First-principles data

Compound  Space group  System  Theory  Result
Mg3Sc4Al  P4/mmm  -  SCAN  average DOS within approximately ±0.2 eV of the Fermi level 0.856 states/eV per atom
Lu₂O₃(110)/rhombohedral GeTe(11-20)  -  -  r2SCAN+rVV10  work of separation per unit area 0.779 J/m2; shortest distance across the interface 1.91 Å; interfacial dipole -1.81 eV
monoclinic Rb₄As₂Se₅  Cm  -  r2SCAN+rVV10  V/N 36 Å3/atom
Ag2AsPS4  P1  -  r2SCAN+rVV10  bulk modulus B 25 GPa
Cs2CoCl4  Pnma  -  r2SCAN+U+rVV10  average second-order on-site IFC of Cs atoms 27 N/m; average second-order on-site IFC of Co atoms 165 N/m; average second-order on-site IFC of Cl atoms 62 N/m
NaScO₂(0001)/SrCu₂O₂(100)  -  -  r2SCAN+rVV10  work of separation per unit area 1.14 J/m2; shortest distance across the interface 1.89 Å; interfacial dipole -3.80 eV
FeSn(BO3)2  P-1  at 300 K  r2SCAN+U  3rd-order/2nd-order force ratio in percent for thermal displacements with classical statistics 13; 100 × τ_4ph⁻¹/τ_total⁻¹ for heat-carrying modes 4; percentage contribution of tunneling to thermal conductivity 2
Sc4Ni2RhAu  R-3m  -  r²SCAN  450 nm reflectance 32 %; 550 nm reflectance 36 %; 633 nm reflectance 47 %; 650 nm reflectance 49 %
w-AlN  -  -  HSE06  largest eigenvalue of the κ_l tensor at 300 K (HSE06 + BTE) 351.14 W/m·K
rhombohedral BaAl₂H₈  R-3m  -  r²SCAN  formation energy relative to the convex hull 39 meV atom⁻¹; E_coh per atom 2.80 eV per atom; theoretical density 2.28 g cm⁻³
tetragonal CuMnS₂  P-4m2  -  HSE06  calculated single-spin-channel band gap 3.28 eV
Mo3CrGa2C2  P3m1  -  r²SCAN  plasma energy 3.74 eV; r.m.s. Fermi speed 4.11 ×10⁵ m/s; λ × ρ_0 15.6 ×10⁻¹⁶ Ω m²; lowest plasma frequency ω_p 1.43 eV; max. plasma freq. 4.47 eV; ρ × λ (best axis) 11.2 ×10⁻¹⁶ Ω m²
tetragonal HfIn₃  I4/mmm  -  r²SCAN  g(E_F) 0.30 per eV per atom
fluorite-type PtAl2  Fm-3m  -  PBEsol+SOC  rms electron speed at E_F 0.97 ×10⁶ m/s; logarithmic average phonon frequency ω_log 16 meV; ħω̄_2 24 meV; EPC constant λ × second moment of the phonon energy ⟨ω²⟩ 230 meV²; phonon energy ħω where cumulative λ(ω) reaches λ/2 13 meV; maximum phonon energy 41 meV
Rb2Sc2ZrTe6  C2/m  -  r2SCAN+rVV10  valence-band separation E_v1 − E_v2 0.00 eV
RbAuBr6  P-1  -  r2SCAN+rVV10  electron effective mass m_n* (density of states) 2.4 mₑ; N_c at 300 K 9.4e+19 cm^-3; CB1–CB2 separation 0.91 eV; m_h* 2.1 mₑ; hole DOS effective mass 2.0 mₑ; effective valence band density of states (300 K) 7.2e+19 cm^-3